Computed values

According to r2SCAN, H substituting for N in Ti2InN in P63/mmc (1 in 8) has a ΔE$_{sub}$ of 4.0 eV.
According to PBEsol, a Lu$_\text{Sc}$ center (next to 3 Sb, 2 Sc and 3 Te) in Sc$_{10}$Sb$_{3}$Te$_{3}$ in #189 (1/20 substitution) has a ΔE$_{sub}$ of 0.3 eV.
At the HSE06 level, a Te$_\text{As}$ center (site 4 of 4) in Al$_{2}$Ga$_{5}$As$_{4}$Sb$_{3}$ in #8 (1/12 substitution) (remark: doubtful) shows a ΔE$_{sub}$ of 1.0 eV.
At the SevenNet-l3i5 (machine-learned potential) level, a S$_\text{O}$ center (site 5 of 8) in ordered Mg$_{0.125}$Cd$_{0.125}$Zn$_{0.75}$O in #6 (1/16 substitution) shows a ΔE$_{sub}$ of 1.9 eV.
At the PBEsol level, a W$_\text{Sc}$ center in ScTe$_{2}$ in #12 (1/10 substitution) shows a ΔE$_{sub}$ of 4.0 eV.
According to PBEsol, an In$_\text{Al}$ center in Al$_{2}$ScSi in #123 (1/16 substitution) has a ΔE$_{sub}$ of 0.4 eV.
At the HSE06 level, a Pd$_\text{Rh}$ center in AgRhMg$_{5}$ in #123 (1/4 substitution) shows a ΔE$_{sub}$ of -0.2 eV.
At the HSE06 level, vanadium at the Mo position in molybdenum diphosphide (MoP$_{2}$) in #36 (1/12 substitution) shows a ΔE$_{sub}$ of 0.0 eV.
According to PBEsol, Ga substituting for Al in Hf4NiAl in I422 (1 in 4) has a ΔE$_{sub}$ of -0.6 eV.
At the MACE-MPA-0 (machine-learned potential) level, a Mn$_\text{Cu}$ center in stannite copper cobalt tin sulphide (1/8 substitution) shows a ΔE$_{sub}$ of -0.3 eV.
According to r2SCAN, a Ti$_\text{Y}$ center in Ga$_{2}$Zn$_{6}$Y in #123 (1/4 substitution) has a ΔE$_{sub}$ of 2.2 eV.
According to r2SCAN+rVV10, an In$_\text{Si}$ center (next to 4 Ge, 5 Si, 3 Ta and 2 Ti) in ordered TiTaGe$_{1.5}$Si$_{2.5}$ in #5 (1/10 substitution) (remark: doubtful: it includes the strain energy of another functional's geometry) has a ΔE$_{sub}$ of 1.1 eV.